DFT results

compound; space group; case; method; remark; result
Y3CuGeSe7; P63; Cu on Y's site; DD-RSH-CAM; further charges may be stable; "E(-/2-) - E_VBM 1.61 eV; E_CBM - E(-/2-) 0.71 eV"
β-titanium hydrogen phosphate; -; -; r²SCAN+rVV10; -; bulk modulus B 44 GPa
Ho-211 (BaHo₂CuO₅); -; at 600 K; DFT (r2SCAN); -; "frequency ω at which the normalized cumulative κ_L reaches 50% 50 cm^-1; frequency ω at which the normalized cumulative κ_L reaches 90% 148 cm^-1"
Ca₆Pd₅Au; Immm; -; DFT (r2SCAN); -; density of states at the Fermi energy including spin-orbit interaction 0.25 per eV per atom
KBiS₂(101̄4) on top of SrS(100); -; -; r²SCAN+rVV10 with HSE06 band edges; -; "valence band offset of KBiS₂ with respect to SrS 0.363 eV; conduction band offset of KBiS₂ with respect to SrS -1.36 eV"
RhPd₉Cu₂; P4/mmm; -; DFT (r2SCAN); metallic, and in good metals electrons carry most of the heat; "B/G 3.02; longitudinal elastic wave velocity (v_l) 4.79 km s⁻¹; transverse acoustic velocity 2.30 km s⁻¹; average acoustic velocity 2.58 km s⁻¹; Debye characteristic temperature 316 K; κ_min 0.88 W/m·K"
PdPtGa4; P4/mmm; -; DFT (r2SCAN); -; "elastic tensor component C11 157 GPa; elastic tensor component C12 97.1 GPa; elastic tensor component C13 113 GPa; elastic tensor component C33 140 GPa; elastic tensor component C44 27.3 GPa; elastic tensor component C66 13.1 GPa"
PrBi7Sn6O24; P1; -; hybrid DFT (HSE06); 4f levels left out; "theoretical E_g (direct) 3.04 eV; theoretical electronic band gap E_g with SOC included 2.82 eV"